Calculated properties

Crystal  Symmetry  Method  Result
Ta$_{2}$BSe$_{2}$  R-3m  r2SCAN+rVV10  stiffness matrix element C$_{11}$ 253 GPa; stiffness matrix element C$_{12}$ 62.4 GPa; stiffness matrix element C$_{13}$ 17.5 GPa; stiffness matrix element C$_{33}$ 60.4 GPa; stiffness matrix element C$_{44}$ 16.8 GPa; stiffness matrix element C$_{14}$ -5.7 GPa
NiAu5  C2/m  DFT-r2SCAN  stiffness matrix element C$_{11}$ 179 GPa; stiffness matrix element C$_{12}$ 143 GPa; stiffness matrix element C$_{13}$ 131 GPa; stiffness matrix element C$_{22}$ 182 GPa; stiffness matrix element C$_{23}$ 147 GPa; stiffness matrix element C$_{33}$ 182 GPa
IrCoS$_{4}$  P2$_{1}$/c  DFT-r2SCAN  stiffness matrix element C$_{11}$ 307 GPa; stiffness matrix element C$_{12}$ 45.0 GPa; stiffness matrix element C$_{13}$ 47.8 GPa; stiffness matrix element C$_{22}$ 313 GPa; stiffness matrix element C$_{23}$ 58.7 GPa; stiffness matrix element C$_{33}$ 310 GPa
C$_{10}$H$_{8}$Br$_{4}$Cu$_{2}$S$_{8}$  P2$_{1}$/c  r2SCAN+rVV10  stiffness matrix element C$_{11}$ 39.5 GPa; stiffness matrix element C$_{12}$ 10.8 GPa; stiffness matrix element C$_{13}$ 15.0 GPa; stiffness matrix element C$_{22}$ 17.0 GPa; stiffness matrix element C$_{23}$ 10.3 GPa; stiffness matrix element C$_{33}$ 27.7 GPa
IrAuSe$_{4}$  P2/m  DFT-r2SCAN  stiffness matrix element C$_{44}$ 44.2 GPa; stiffness matrix element C$_{55}$ 26.1 GPa; stiffness matrix element C$_{66}$ 46.4 GPa; stiffness matrix element C$_{15}$ 2.4 GPa; stiffness matrix element C$_{25}$ -16.9 GPa; stiffness matrix element C$_{35}$ -9.3 GPa
Al$_{4}$PtCa$_{2}$Ge$_{2}$  I4/mmm  DFT-r2SCAN  stiffness matrix element C$_{11}$ 167 GPa; stiffness matrix element C$_{12}$ 28.5 GPa; stiffness matrix element C$_{13}$ 42.4 GPa; stiffness matrix element C$_{33}$ 128 GPa; stiffness matrix element C$_{44}$ 49.8 GPa; stiffness matrix element C$_{66}$ 40.2 GPa
MgSO$_{4}$·5H$_{2}$O  P-1  r2SCAN+rVV10  stiffness matrix element C$_{24}$ -3.2 GPa; stiffness matrix element C$_{25}$ 3.2 GPa; stiffness matrix element C$_{26}$ -12.9 GPa; stiffness matrix element C$_{34}$ 6.4 GPa; stiffness matrix element C$_{35}$ 3.7 GPa; stiffness matrix element C$_{36}$ -4.1 GPa
clinopyroxene NaGe$_{2}$VO$_{6}$  -  r2SCAN+U  stiffness matrix element C$_{44}$ 56.5 GPa; stiffness matrix element C$_{55}$ 28.2 GPa; stiffness matrix element C$_{66}$ 74.7 GPa; stiffness matrix element C$_{15}$ 23.4 GPa; stiffness matrix element C$_{25}$ 17.5 GPa; stiffness matrix element C$_{35}$ 18.7 GPa
Pd$_{2}$Mg$_{3}$Ba$_{2}$  C2/m  DFT-r2SCAN  stiffness matrix element C$_{11}$ 53.8 GPa; stiffness matrix element C$_{12}$ 23.9 GPa; stiffness matrix element C$_{13}$ 20.2 GPa; stiffness matrix element C$_{22}$ 60.6 GPa; stiffness matrix element C$_{23}$ 35.5 GPa; stiffness matrix element C$_{33}$ 52.6 GPa
In$_{4}$Sr$_{4}$Ba$_{3}$  Immm  DFT-r2SCAN  stiffness matrix element C$_{11}$ 39.2 GPa; stiffness matrix element C$_{12}$ 18.0 GPa; stiffness matrix element C$_{13}$ 8.2 GPa; stiffness matrix element C$_{22}$ 24.4 GPa; stiffness matrix element C$_{23}$ 12.5 GPa; stiffness matrix element C$_{33}$ 43.9 GPa
Zr2MoRh  Fm-3m  DFT-r2SCAN  stiffness matrix element C$_{11}$ 316 GPa; stiffness matrix element C$_{12}$ 93.7 GPa; stiffness matrix element C$_{44}$ 53.1 GPa
Pd$_{6}$Ni$_{2}$Mn  C2/m  DFT-r2SCAN  stiffness matrix element C$_{46}$ -2.1 GPa
Pr$_{3}$SbO$_{7}$  Cmcm  DFT-r2SCAN  stiffness matrix element C$_{44}$ 64.2 GPa; stiffness matrix element C$_{55}$ 99.0 GPa; stiffness matrix element C$_{66}$ 76.1 GPa
Na$_{6}$Cu$_{9}$P$_{8}$O$_{32}$  P-1  DFT-r2SCAN  stiffness matrix element C$_{24}$ -3.4 GPa; stiffness matrix element C$_{25}$ 7.9 GPa; stiffness matrix element C$_{26}$ 2.1 GPa; stiffness matrix element C$_{34}$ -1.9 GPa; stiffness matrix element C$_{35}$ 9.8 GPa; stiffness matrix element C$_{36}$ 6.2 GPa
CdCu$_{2}$GeSe$_{3}$S  Cm  DFT-r2SCAN  stiffness matrix element C$_{11}$ 110 GPa; stiffness matrix element C$_{12}$ 37.1 GPa; stiffness matrix element C$_{13}$ 56.3 GPa; stiffness matrix element C$_{22}$ 115 GPa; stiffness matrix element C$_{23}$ 55.5 GPa; stiffness matrix element C$_{33}$ 83.4 GPa
Zn$_{3}$Pt$_{4}$Ca$_{2}$  Cmce  DFT-r2SCAN  stiffness matrix element C$_{11}$ 188 GPa; stiffness matrix element C$_{12}$ 76.2 GPa; stiffness matrix element C$_{13}$ 103 GPa; stiffness matrix element C$_{22}$ 158 GPa; stiffness matrix element C$_{23}$ 107 GPa; stiffness matrix element C$_{33}$ 184 GPa
Ga$_{2}$Cu$_{2}$PdIrTi$_{2}$  P-4m2  DFT-r2SCAN  stiffness matrix element C$_{11}$ 266 GPa; stiffness matrix element C$_{12}$ 93.6 GPa; stiffness matrix element C$_{13}$ 173 GPa; stiffness matrix element C$_{33}$ 180 GPa; stiffness matrix element C$_{44}$ 79.8 GPa; stiffness matrix element C$_{66}$ 6.1 GPa
BiMnO$_{5}$P  P2$_{1}$/c  r2SCAN+U  stiffness matrix element C$_{46}$ 7.5 GPa
Mg$_{5}$CaAs$_{4}$  P-3m1  DFT-r2SCAN  stiffness matrix element C$_{11}$ 108 GPa; stiffness matrix element C$_{12}$ 45.3 GPa; stiffness matrix element C$_{13}$ 26.9 GPa; stiffness matrix element C$_{33}$ 98.9 GPa; stiffness matrix element C$_{44}$ 32.4 GPa; stiffness matrix element C$_{14}$ -10.6 GPa
La$_{4}$GePTe$_{2}$  P2/m  r2SCAN+rVV10  stiffness matrix element C$_{44}$ 51.8 GPa; stiffness matrix element C$_{55}$ 51.7 GPa; stiffness matrix element C$_{66}$ 38.7 GPa; stiffness matrix element C$_{15}$ -21.0 GPa; stiffness matrix element C$_{25}$ 20.5 GPa; stiffness matrix element C$_{35}$ -0.1 GPa
Cu$_{2}$LaSb$_{2}$O$_{4}$S$_{2}$  I4/mmm  r2SCAN+rVV10  stiffness matrix element C$_{11}$ 158 GPa; stiffness matrix element C$_{12}$ 70.9 GPa; stiffness matrix element C$_{13}$ 38.0 GPa; stiffness matrix element C$_{33}$ 97.7 GPa; stiffness matrix element C$_{44}$ 23.1 GPa; stiffness matrix element C$_{66}$ 70.1 GPa
monoclinic Co$_{2}$NiSe$_{4}$  -  DFT-r2SCAN  stiffness matrix element C$_{46}$ -0.4 GPa
IrRu$_{6}$V$_{5}$  Immm  DFT-r2SCAN  stiffness matrix element C$_{11}$ 413 GPa; stiffness matrix element C$_{12}$ 235 GPa; stiffness matrix element C$_{13}$ 202 GPa; stiffness matrix element C$_{22}$ 378 GPa; stiffness matrix element C$_{23}$ 227 GPa; stiffness matrix element C$_{33}$ 406 GPa
Ru$_{2}$TbP$_{2}$  I4/mmm  DFT-r2SCAN  stiffness matrix element C$_{11}$ 348 GPa; stiffness matrix element C$_{12}$ 135 GPa; stiffness matrix element C$_{13}$ 96.4 GPa; stiffness matrix element C$_{33}$ 242 GPa; stiffness matrix element C$_{44}$ 96.4 GPa; stiffness matrix element C$_{66}$ 159 GPa
BiGeF$_{7}$  P2$_{1}$  DFT-r2SCAN  stiffness matrix element C$_{46}$ 1.1 GPa
PtPd$_{2}$Zr  Cmcm  DFT-r2SCAN  stiffness matrix element C$_{11}$ 341 GPa; stiffness matrix element C$_{12}$ 139 GPa; stiffness matrix element C$_{13}$ 134 GPa; stiffness matrix element C$_{22}$ 323 GPa; stiffness matrix element C$_{23}$ 134 GPa; stiffness matrix element C$_{33}$ 336 GPa
IrLa$_{4}$SeS$_{2}$  P2/m  r2SCAN+rVV10  stiffness matrix element C$_{44}$ 55.5 GPa; stiffness matrix element C$_{55}$ 30.7 GPa; stiffness matrix element C$_{66}$ 39.5 GPa; stiffness matrix element C$_{15}$ 1.2 GPa; stiffness matrix element C$_{25}$ 15.5 GPa; stiffness matrix element C$_{35}$ 5.8 GPa
C$_{9}$H$_{13}$ClNO$_{2}$P  P-1  r2SCAN+rVV10  stiffness matrix element C$_{24}$ -4.9 GPa; stiffness matrix element C$_{25}$ -0.1 GPa; stiffness matrix element C$_{26}$ -2.6 GPa; stiffness matrix element C$_{34}$ -0.7 GPa; stiffness matrix element C$_{35}$ 0.0 GPa; stiffness matrix element C$_{36}$ 0.5 GPa
Ba$_{3}$Te$_{4}$O$_{11}$  P-1  DFT-r2SCAN  stiffness matrix element C$_{24}$ -0.3 GPa; stiffness matrix element C$_{25}$ -2.0 GPa; stiffness matrix element C$_{26}$ -5.8 GPa; stiffness matrix element C$_{34}$ -0.2 GPa; stiffness matrix element C$_{35}$ 6.0 GPa; stiffness matrix element C$_{36}$ 1.1 GPa
Zr2RhIr  Pm  DFT-r2SCAN  stiffness matrix element C$_{11}$ 229 GPa; stiffness matrix element C$_{12}$ 139 GPa; stiffness matrix element C$_{13}$ 113 GPa; stiffness matrix element C$_{22}$ 280 GPa; stiffness matrix element C$_{23}$ 178 GPa; stiffness matrix element C$_{33}$ 285 GPa
FeSmGe$_{2}$O$_{7}$  P2$_{1}$/c  r2SCAN+U  stiffness matrix element C$_{44}$ 61.1 GPa; stiffness matrix element C$_{55}$ 55.7 GPa; stiffness matrix element C$_{66}$ 54.6 GPa; stiffness matrix element C$_{15}$ 11.5 GPa; stiffness matrix element C$_{25}$ -1.0 GPa; stiffness matrix element C$_{35}$ -33.2 GPa
C$_{13}$H$_{13}$F$_{3}$O$_{2}$  P-1  r2SCAN+rVV10  stiffness matrix element C$_{11}$ 23.6 GPa; stiffness matrix element C$_{12}$ 4.2 GPa; stiffness matrix element C$_{13}$ 7.6 GPa; stiffness matrix element C$_{22}$ 36.7 GPa; stiffness matrix element C$_{23}$ 6.7 GPa; stiffness matrix element C$_{33}$ 18.4 GPa